Compound	Symmetry	Functional	Gap slope with pressure [meV/GPa]	Calculated gap slope with log volume [eV]	Calculated least direct gap slope with log volume [eV]	Hydrostatic bulk modulus [GPa]
ZnGeSe₂	P3m1	r²SCAN+rVV10	-10.8	0.55	1.54	51.2
Ge₃Sb₂O₉	P6₃/m	r²SCAN+rVV10	-27.6	1.21	0.84	43.7
IrPTe	P2₁3	DFT-r2SCAN	-15.6	2.63	-0.77	168
C₈H₇N₃O₄	P1̄	r²SCAN+rVV10	-20.6	0.31	-0.11	15.2